Computed values

According to PET-OMat-S (machine-learned potential), tetragonal TlInS2 (space group No. 140) has a relative total energy (R-3m phase taken as zero) of 0.10 meV/atom.
At the PET-OMat-S (machine-learned potential) level, NaN3 (space group C2/m) shows a relative total energy (R-3m phase taken as zero) of -0.51 meV/atom.